Simulation summary

Formula & Space group & Case & Functional & Remark & Result \\
\hline
Ba1 F6 Mn1 & R$\bar{3}$m, rhombohedral & - & HSE & - & calculated band gap 5.29 eV \\
Sc2MnInC & P4/mmm & - & r²SCAN & - & mean field temperature 1530 K; magnon bandwidth 294 meV; fastest magnon speed 90 km/s \\
C$_{6}$H$_{10}$S & C2/c, monoclinic & - & HSE & - & calculated band gap 4.72 eV \\
K2 O4 Pt1 Rb1 & I$\bar{4}$m2, tetragonal & (100) surface plane, 12.7 Å thick layer & MACE-MPA-0 (machine-learned potential) & - & surface energy 0.51 J/m² \\
tetragonal BaMoO$_{4}$ & - & F$_\text{O}$ center & HSE & - & transition level above valence band (+1/0) 3.90 eV; transition level below conduction band (+1/0) 1.68 eV; transition level above valence band (0/-1) 5.26 eV \\
β-cristobalite SiO$_{2}$ & I$\bar{4}$2d, tetragonal & neutral V$_\text{Si}$ center, 24-atom host supercell & r²SCAN & - & net spin moment of the cell 4 μB; largest spin moment on one atom 0.741 μB \\
C14H14N8NiO2 & P21/c & - & r²SCAN+rVV10 shifted to the HSE06 gap & - & refractive index at 589 nm (at 33° from c) 1.62; refractive index at 589 nm (at 29° from a) 2.01; refractive index at 589 nm (along b) 2.13 \\
S2 Se1 Tl1 U1 & Pmmn, orthorhombic & - & r²SCAN+rVV10 & - & magnetisation 0.089 T \\
Ca1 Ge2 Ni1 Rh1 & I$\bar{4}$m2, tetragonal & - & r²SCAN & - & shear modulus 47.3 GPa; Young's modulus 123 GPa; Poisson ratio 0.30; density 6.73 g/cm³; hydrostatic bulk modulus 102 GPa; universal anisotropy index 0.31 \\
Mo1 Te2 & P$\bar{6}$m2, hexagonal & neutral V$_\text{Te}$ center, Wyck. 2h, x/a = 1/3, y/b = 2/3, z/c = 0.06, Te-rich chemical potentials & r²SCAN+rVV10 & - & formation energy 2.79 eV \\
Ge2 N7 Ti4 & R3m, rhombohedral & - & r²SCAN & - & ratio of the second-greatest to the greatest of the three principal plasma energies 1; share of sunlight that a flat surface absorbs 64 %; transmittance of daylight through a film 200 nm thick 0.00 %; plasmonic quality −ε1/ε2 at 555 nm 0.00; reflectance at 555 nm 36 %; contrast of the reflectance between polarisations at 555 nm 4 points \\
ZnMoS4 & I-4 & - & derived from AFQMC on cohesion (with the RPA's size correction) & - & correlation contribution to the cohesive energy 2.46 eV per atom \\
Ge3 Pt7 Sr2 Zr1 & I$\bar{4}$m2, tetragonal & - & r²SCAN & - & nearest neighbours (Pt–Ge) 2.47 Å; nearest neighbours (Pt–Pt) 2.85 Å; nearest neighbours (Zr–Pt) 2.85 Å; nearest neighbours (Sr–Pt) 3.12 Å \\
Au5Bi2Sb2 & C2/m & - & r²SCAN+rVV10 & - & states at the Fermi level 0.36 per eV per atom \\
β-WB & - & - & r²SCAN & - & colour CIELAB (L*) 82; colour CIELAB (a*) 3; colour CIELAB (b*) 2; colour CIELAB (C*) 4 \\
As1 Fe1 Hf1 & P$\bar{6}$2m, hexagonal & - & MS1 & not the ground state; doubtful & volume 15.0 Å³ per atom \\
Al7P2AsSb4 & R3m & Pb substituting for Al (site 3 of 7), 1 in 28 & AM05 & doubtful & net spin moment of the cell 0.270 μB; largest spin moment on one atom 0.029 μB \\
Cl8 Na2 Pb1 Pu1 & P2/m, monoclinic & - & r²SCAN+U & - & magnetisation 0.13 T \\
Bi1 Na1 O6 Sc2 & R3, rhombohedral & - & HSE & - & volume 12.7 Å³ per atom \\
ordered TiIn$_{0.5}$Al$_{0.5}$ & P4/mmm, tetragonal & ε$_{biax}$ = -0.8% in the (100) plane & r²SCAN & - & density of states within about 0.2 eV of the Fermi level 0.748 states/eV per atom; mean Fermi velocity 3.362 10⁵ m/s; energy relative to the unstrained cell 1.741 meV/atom; mean in-plane stress, positive in tension -1.979 GPa \\
Cr3 O12 Sr1 Ti4 & Im$\bar{3}$, cubic & - & r²SCAN+U & - & bulk modulus 218 GPa \\
Au2 Cu9 Ga1 & P$\bar{3}$m1, trigonal & - & r²SCAN+SOC & - & density of states within about 0.4 eV of the Fermi level 0.302 states/eV per atom \\
ordered In$_{0.625}$Ga$_{0.375}$As & P3m1, trigonal & neutral V$_\text{As}$ center (next to 4 In), 32-atom host supercell & r²SCAN & doubtful & net spin moment of the cell 0.339 μB; largest spin moment on one atom 0.025 μB \\
Al1 Ba1 Cu2 Ga2 & Cmcm, orthorhombic & - & r²SCAN & - & nearest neighbours (Cu–Ga) 2.50 Å; nearest neighbours (Cu–Al) 2.57 Å; nearest neighbours (Ba–Ga) 3.39 Å \\
Al1 Sb1 Te1 Zn1 & R3m, rhombohedral & negative charge carriers (e⁻) & r²SCAN with spin–orbit coupling & - & Seebeck coefficient at 600 K (doping 1e+18 per cm³) -452 μV/K; Seebeck coefficient at 600 K (doping 1e+19 per cm³) -287 μV/K; Seebeck coefficient at 600 K (doping 1e+20 per cm³) -206 μV/K; Seebeck coefficient at 600 K (doping 1e+21 per cm³) -107 μV/K \\
Ca3 O12 V5 & C2/c, monoclinic & - & r²SCAN+U & - & shear modulus 62.3 GPa; Young's modulus 162 GPa; Poisson ratio 0.30; density 3.93 g/cm³; hydrostatic bulk modulus 134 GPa; universal anisotropy index 0.15 \\
Ni2 O7 V2 & P2$_{1}$/c, monoclinic & (10$\bar{1}$) surface plane & r²SCAN & - & surface energy 0.76 J/m² \\
rhombohedral DyOF & - & S$_\text{F}$ center, under the most favorable growth conditions for the defect & r²SCAN with HSE06 band edges & further charges may be stable & formation energy with Fermi level at valence band top (charge +3) -2.25 eV; formation energy with Fermi level at valence band top (charge +2) -0.01 eV; formation energy with Fermi level at valence band top (charge +1) 1.31 eV; formation energy with Fermi level at valence band top (charge 0) 3.88 eV; formation energy with Fermi level at valence band top (charge -1) 6.08 eV \\
La1 Sc1 Te2 & R3m, rhombohedral & - & r²SCAN+rVV10 & - & bulk modulus 63 GPa \\
Ba2AgZnSn2 & P-6m2 & - & r²SCAN & - & field gradient Vzz (Zn) 8.25 ×10²¹ V/m²; field gradient's asymmetry (Zn) 0.00; quadrupole coupling size (Zn) 24.3 MHz; highest NQR line (Zn) 7.30 MHz \\
TeO$_{2}$(110)/Si(111) interface & - & - & r²SCAN+rVV10 with HSE06 band edges & - & valence offset (film less substrate) -2.25 eV; conduction offset (film less substrate) 0.756 eV \\
ZrIrGa & Pnma & - & r²SCAN & - & reflectance (450 nm) 53 %; reflectance (550 nm) 50 %; reflectance (633 nm) 51 %; reflectance (650 nm) 53 % \\